Computed values

According to r2SCAN+rVV10, HgIn2Te2 [R-3m] has a unit cell volume (hexagonal axes) of 553.2 Å³, a number of formula units Z of 3 and a volume per atom of 36.88 Å³.

According to PET-MAD-S 1.6+D3(BJ) (machine-learned potential), C7H5IO2 [P2_1] has a unit-cell volume (30 atoms) of 351.7 Å³ and a volume per atom of 11.72 Å³.

According to r2SCAN+rVV10, alpha-NaOH [Cmcm] has a cell volume V (Z = 4) of 121.7 Å³.

At the MACE-MPA-0 (machine-learned potential) level, HfZrGe2O8 [Amm2] shows a volume of the conventional unit cell of 262.6 Å³ and a number of formula units Z of 2.

At the GGA-PBEsol level, Au2NbSe [R-3m] shows a unit cell volume (hexagonal axes, 12 atoms) of 241.3 Å³.

According to r2SCAN meta-GGA, Zn2NCl [R-3m] has a volume of the unit cell (hexagonal axes) of 161.3 Å³, a number of formula units Z of 3 and a volume per atom of 13.44 Å³.

According to r2SCAN+rVV10, La2WO5(O2) [Pbca] has a volume of the conventional unit cell (80 atoms) of 1046 Å³ and a volume per atom of 13.07 Å³.

At the r2SCAN meta-GGA level, La8Zn2Al [C2/m] shows a conventional cell volume (22 atoms) of 685.1 Å³ and a volume per atom of 31.14 Å³.

At the DFT-LDA level, RbNaAuSb [Ama2] shows a cell volume (Z = 4) of 475.7 Å³.

At the MACE-MPA-0 (machine-learned potential) level, SrCaMn2O6 [Fm-3m] (remark: not the ground state) shows a unit cell volume (40 atoms) of 452.6 Å³.

At the SevenNet-l3i5 (machine-learned potential) level, NiCu2 [I4/mmm] shows a unit cell volume of 68.57 Å³ and a number of atoms in the cell of 6.

According to HSE06 hybrid DFT, MnAu5Al [P4/mmm] has a volume of the conventional unit cell (Z = 1) of 125.1 Å³.

According to r2SCAN meta-GGA, TiRhPdIn [I-4m2] has a conventional cell volume of 126.6 Å³ and a number of formula units Z of 2.

At the GGA-PBEsol level, IrAl7 [Cmmm] shows a volume of the conventional unit cell (Z = 2) of 241.5 Å³.

At the r2SCAN meta-GGA level, SrScSi4N7 [P6_3mc] shows a cell volume V of 289.4 Å³ and a number of formula units Z of 2.

According to r2SCAN meta-GGA, Ca2Ta2O7 [P2_1] has a unit cell volume (44 atoms) of 562.0 Å³.

At the HSE12s level, NbZrTa2Ge2 [I4mm] shows a unit cell volume of 213.9 Å³ and a number of atoms in the cell of 12.

At the optB86b-vdW level, Rh2In2Sn [P-3m1] shows a cell volume V (Z = 1) of 96.19 Å³.

According to r2SCAN+rVV10, GaBr2 [Cm] has a volume of the unit cell (12 atoms) of 388.5 Å³.

According to GGA-PBEsol, ScCu2GaO4 [P-3m1] has a conventional cell volume of 94.32 Å³ and a number of atoms in the cell of 8.

At the GGA-PBEsol level, Fe3AlSi2 [P4/mmm] shows a cell volume of 63.30 Å³ and a number of atoms in the cell of 6.

According to GGA-PBEsol, HgZn6S7 [R3m] has a unit cell volume (hexagonal axes) of 841.6 Å³, a number of formula units Z of 3 and a volume per atom of 20.04 Å³.

According to r2SCAN+rVV10, ZrNbTe8 [P4/mcc] has a unit cell volume of 604.8 Å³ and a number of atoms in the cell of 20.

According to HISS, scheelite-type ScVO4 has a unit-cell volume (Z = 4) of 246.2 Å³.

At the r2SCAN meta-GGA level, CsNa2As [R3m] shows a unit cell volume (hexagonal axes) of 445.2 Å³, a number of atoms in the cell of 12 and a volume per atom of 37.10 Å³.

At the GGA-PBE level, spinel FeSc2S4 shows a cell volume V (Z = 8) of 1154 Å³.

According to r2SCAN meta-GGA, full-Heusler Co2MnGa has a volume of the conventional unit cell of 182.9 Å³ and a number of formula units Z of 4.

At the GGA-PBEsol level, Ge2STe [Cm] shows a volume of the unit cell of 180.8 Å³ and a number of atoms in the cell of 8.

At the GGA-PBEsol level, Cu4P4As3N5 [P1] shows a unit cell volume of 216.6 Å³ and a number of atoms in the cell of 16.

At the HSE06 hybrid DFT level, ZrNbIr10 [C2/m] shows a volume of the unit cell (24 atoms) of 352.3 Å³.

At the GGA-PBEsol level, orthorhombic CaGeO3 perovskite shows a unit cell volume (20 atoms) of 208.0 Å³.

According to GGA-PBEsol, TaNbS5 [I4mm] has a unit cell volume (14 atoms) of 469.9 Å³.